Simulation summary

HfPd$_{4}$In$_{3}$ (I4/mmm)
functional: r2SCAN
ε′(633 nm): -5.2
optical dielectric constant (imaginary part, 633 nm): 19

Mg$_{2}$ZnMoN$_{4}$ (I$\bar{4}$2m)
functional: r2SCAN
number of electrons in occupied 3d states per Zn atom: 9.9
barycentre of the filled part of the Zn 3d band referenced to the valence band edge E$_{v}$: -5.41 eV
number of electrons in occupied 4d states per Mo atom: 3.8
barycentre of the filled part of the Mo 4d band referenced to the valence band edge E$_{v}$: -3.50 eV
number of electrons in occupied 2p states per N atom: 4.5
barycentre of the filled part of the N 2p band referenced to the valence band edge E$_{v}$: -2.13 eV

TlSmSe$_{2}$ (R$\bar{3}$m)
functional: r²SCAN+rVV10
remark: 4f levels left out
band gap pressure coefficient: -116 meV/GPa
calculated slope of E$_{g}$ versus the natural logarithm of volume: 5.17 eV
K: 44.4 GPa

Y$_{4}$CuC$_{2}$S (P$\bar{6}$m2)
functional: r2SCAN
Y–C nearest-neighbor distance: 2.51 angstrom
Y–S nearest-neighbor distance: 2.84 angstrom
Y–Cu nearest-neighbor distance: 2.94 angstrom

V$_{2}$Si$_{4}$O$_{11}$ (P$\bar{1}$), T = 600 K
functional: r²SCAN+U
phonon frequency at 50% of cumulative κ$_{lat}$ (grain size 100 nm): 72 cm^-1
phonon frequency at 90% of cumulative κ$_{lat}$ (grain size 100 nm): 481 cm^-1

MgCu$_{2}$SiS$_{4}$ (Pmn2$_{1}$), under biaxial strain of +1.5% in the (001) plane
functional: PBEsol
total (electronic + ionic) dielectric constant: 9.0

Sc$_{3}$TaCo$_{4}$ (Pmmm)
functional: r2SCAN
total magnetic moment per atom: 0.28 μB/atom

Mn$_{2}$ZrSnO$_{6}$ (R3), T = 300 K
functional: r²SCAN+U
median mean free path of heat-carrying phonons: 56 nm
median group velocity of heat-carrying phonons: 3.4 km s⁻¹
median relaxation time τ of the heat carriers: 12 ps

Ag$_{4}$Au$_{3}$Zn (P4/mmm)
functional: r2SCAN
rms Fermi velocity: 12.12 10⁵ m/s
plasma frequency ω$_{p}$ along a: 7.46 eV
b-axis plasma energy ħω_p: 7.46 eV
ω$_{p}$ (E ∥ c): 7.63 eV

amorphous Ge$_{14}$Si$_{18}$Se$_{68}$
functional: r²SCAN+D3
remark: a learned potential made the glass
ΔE$_{form}$: -0.293 eV per atom

SrSb$_{2}$SnO$_{6}$ (R3)
functional: PBEsol
ΔH$_{f}$: -1.71 eV per atom

Ca2SrBr6 (P-62m)
functional: PBE0
calculated energy gap: 5.74 eV